| Compound | Space group | Theory | Electronic specific heat coefficient γ calculated with r2SCAN [mJ/(mol K²)] |
|---|---|---|---|
| Sc₅CO₅ | No. 12 | r2SCAN with the coupling to phonons | 5.85 |
| Sc₃PbS | No. 63 | r2SCAN with the coupling to phonons | 15.03 |
| Ta3Si2 | P4/mbm | r2SCAN with the coupling to phonons | 10.60 |
| TiPt₅Cd₂ | No. 123 | r2SCAN with the coupling to phonons | 5.46 |
| Zr₈C₄O₃ | No. 12 | r2SCAN with the coupling to phonons | 19.79 |